At the r2SCAN level, NiSe$_4$V$_2$ (C2/m) shows a volume of the unit cell (14 atoms) of 262.6 Å³. At the r²SCAN+rVV10 level, chromium dibromide (C2/m) (remark: not the ground state) shows a volume of the unit cell of 159.9 Å³ and a number of atoms in the cell of 6. At the PBEsol level, wurtzite indium(III) antimonide shows a volume of the unit cell of 138.6 Å³ and a number of formula units Z of 2. According to r2SCAN, Fe$_2$GeMnN (I4/mcm) has a volume of the unit cell (20 atoms) of 236.2 Å³ and a volume per atom of 11.81 Å³.